Calculated properties

Q: What does r2SCAN give for SnRh$_2$Y$_2$ [C2/c]?
A: The unit cell volume (20 atoms) is 426.0 Å³.

Q: What does r2SCAN+U+rVV10 give for Fe$_7$O$_{12}$H$_5$ [Cm]?
A: The volume of the unit cell (48 atoms) is 488.2 Å³.

Q: What does r2SCAN give for Y2NS [R3m]?
A: The unit cell volume (hexagonal axes) is 216.0 Å³, the number of formula units Z is 3 and the volume per atom is 18.00 Å³.

Task: estimate the PBE result for delta-AuSn [P63/mmc].
Answer: unit cell volume (Z = 2) 95.70 Å³

Task: estimate the r2SCAN+U result for Ce$_3$NaK$_4$O$_8$ [R$\bar{3}$m].
Answer: unit cell volume (hexagonal axes) 814.6 Å³ and number of atoms in the cell 48

Task: estimate the PBEsol result for KIn2Ga2 [I4/mmm].
Answer: cell volume V (Z = 2) 247.4 Å³

Task: estimate the PET-OMat-S (machine-learned potential) result for PdMg$_2$ [P$\bar{3}$m1].
Answer: cell volume 106.7 Å³, number of atoms in the cell 6 and volume per atom 17.79 Å³

Q: What does r2SCAN+rVV10 give for Cs$_2$AgSbBr$_6$ (cesium silver antimony bromide) [P$\bar{3}$m1]?
A: The volume of the conventional unit cell (10 atoms) is 341.9 Å³.

Q: What does PET-OMat-S (machine-learned potential) give for InPd$_3$AuNi [P$\bar{6}$m2]?
A: The cell volume V is 96.22 Å³ and the number of atoms in the cell is 6.

Task: estimate the PET-OMat-S (machine-learned potential) result for MnCu$_3$ [R$\bar{3}$m] (remark: not the ground state).
Answer: unit-cell volume (hexagonal axes, 12 atoms) 142.2 Å³

Q: What does MACE-MPA-0+D3(BJ) (machine-learned potential) give for GaKSbH [R3m]?
A: The volume of the conventional unit cell (hexagonal axes) is 293.1 Å³ and the number of formula units Z is 3.

Q: What does r2SCAN+SOC give for ZnTi [P4/mmm]?
A: The cell volume V (Z = 1) is 30.40 Å³.